Computed values

According to r2SCAN+U, In2NiGeO6 (R3) has a one-dimensional r.m.s. amplitude of vibration of nickel atoms at 0 K of 0.039 Å, a one-dimensional r.m.s. amplitude of vibration of indium atoms at 0 K of 0.032 Å, a one-dimensional r.m.s. amplitude of vibration of germanium atoms at 0 K of 0.033 Å and a one-dimensional r.m.s. amplitude of vibration of oxygen atoms at 0 K of 0.052 Å.
At the r2SCAN level, Zn2TiO4 (zinc orthotitanate) (P4_322) shows a one-dimensional r.m.s. amplitude of vibration of zinc atoms at 0 K of 0.043 Å, a one-dimensional r.m.s. amplitude of vibration of titanium atoms at 0 K of 0.042 Å and a one-dimensional r.m.s. amplitude of vibration of oxygen atoms at 0 K of 0.054 Å.
At the r2SCAN+U level, NiTe6O13 (R-3) shows a one-dimensional r.m.s. amplitude of vibration of nickel atoms at 0 K of 0.042 Å, a one-dimensional r.m.s. amplitude of vibration of tellurium atoms at 0 K of 0.035 Å and a one-dimensional r.m.s. amplitude of vibration of oxygen atoms at 0 K of 0.061 Å.
According to r2SCAN, AlAsO4 (aluminum arsenate) (I-4) has a one-dimensional r.m.s. amplitude of vibration of aluminum atoms at 0 K of 0.048 Å, a one-dimensional r.m.s. amplitude of vibration of arsenic atoms at 0 K of 0.039 Å and a one-dimensional r.m.s. amplitude of vibration of oxygen atoms at 0 K of 0.064 Å.
According to r2SCAN, RhSbS (P213) has a one-dimensional r.m.s. amplitude of vibration of rhodium atoms at 0 K of 0.032 Å, a one-dimensional r.m.s. amplitude of vibration of antimony atoms at 0 K of 0.032 Å and a one-dimensional r.m.s. amplitude of vibration of sulfur atoms at 0 K of 0.045 Å.
According to r2SCAN, InBa3Cl3F6 (P6_3/m) has a one-dimensional r.m.s. amplitude of vibration of barium atoms at 0 K of 0.039 Å, a one-dimensional r.m.s. amplitude of vibration of indium atoms at 0 K of 0.037 Å, a one-dimensional r.m.s. amplitude of vibration of chlorine atoms at 0 K of 0.063 Å and a one-dimensional r.m.s. amplitude of vibration of fluorine atoms at 0 K of 0.066 Å.
According to r2SCAN, Cr11K3S18 (C2/m) has a one-dimensional r.m.s. amplitude of vibration of potassium atoms at 0 K of 0.069 Å, a one-dimensional r.m.s. amplitude of vibration of chromium atoms at 0 K of 0.042 Å and a one-dimensional r.m.s. amplitude of vibration of sulfur atoms at 0 K of 0.048 Å.
At the r2SCAN+rVV10 level, K2AuAsS4 (P21/m) shows a one-dimensional r.m.s. amplitude of vibration of potassium atoms at 0 K of 0.071 Å, a one-dimensional r.m.s. amplitude of vibration of gold atoms at 0 K of 0.045 Å, a one-dimensional r.m.s. amplitude of vibration of arsenic atoms at 0 K of 0.044 Å and a one-dimensional r.m.s. amplitude of vibration of sulfur atoms at 0 K of 0.063 Å.
At the r2SCAN+rVV10 level, ScSiSe3 (R-3) shows a one-dimensional r.m.s. amplitude of vibration of scandium atoms at 0 K of 0.049 Å, a one-dimensional r.m.s. amplitude of vibration of silicon atoms at 0 K of 0.049 Å and a one-dimensional r.m.s. amplitude of vibration of selenium atoms at 0 K of 0.043 Å.
According to r2SCAN+rVV10, GaS (gallium(II) sulfide) (P-6m2) has a one-dimensional r.m.s. amplitude of vibration of gallium atoms at 0 K of 0.045 Å and a one-dimensional r.m.s. amplitude of vibration of sulfur atoms at 0 K of 0.051 Å.
According to r2SCAN+rVV10, Rb3SbS3 (P2_13) has a one-dimensional r.m.s. amplitude of vibration of rubidium atoms at 0 K of 0.057 Å, a one-dimensional r.m.s. amplitude of vibration of antimony atoms at 0 K of 0.047 Å and a one-dimensional r.m.s. amplitude of vibration of sulfur atoms at 0 K of 0.064 Å.
At the r2SCAN+rVV10 level, Mg2SrAs2 (P-3m1) shows a one-dimensional r.m.s. amplitude of vibration of strontium atoms at 0 K of 0.043 Å, a one-dimensional r.m.s. amplitude of vibration of magnesium atoms at 0 K of 0.057 Å and a one-dimensional r.m.s. amplitude of vibration of arsenic atoms at 0 K of 0.042 Å.
At the r2SCAN+rVV10 level, RbNa(NH2)2 (Pnma) shows a one-dimensional r.m.s. amplitude of vibration of rubidium atoms at 0 K of 0.056 Å, a one-dimensional r.m.s. amplitude of vibration of sodium atoms at 0 K of 0.069 Å, a one-dimensional r.m.s. amplitude of vibration of nitrogen atoms at 0 K of 0.082 Å and a one-dimensional r.m.s. amplitude of vibration of hydrogen atoms at 0 K of 0.163 Å.
According to r2SCAN, Os2GdCP (Cmcm) has a one-dimensional r.m.s. amplitude of vibration of gadolinium atoms at 0 K of 0.031 Å, a one-dimensional r.m.s. amplitude of vibration of osmium atoms at 0 K of 0.029 Å, a one-dimensional r.m.s. amplitude of vibration of carbon atoms at 0 K of 0.053 Å and a one-dimensional r.m.s. amplitude of vibration of phosphorus atoms at 0 K of 0.043 Å.
According to r2SCAN, VCu3Se2S2 (Cmm2) has a one-dimensional r.m.s. amplitude of vibration of copper atoms at 0 K of 0.049 Å, a one-dimensional r.m.s. amplitude of vibration of vanadium atoms at 0 K of 0.039 Å, a one-dimensional r.m.s. amplitude of vibration of selenium atoms at 0 K of 0.042 Å and a one-dimensional r.m.s. amplitude of vibration of sulfur atoms at 0 K of 0.049 Å.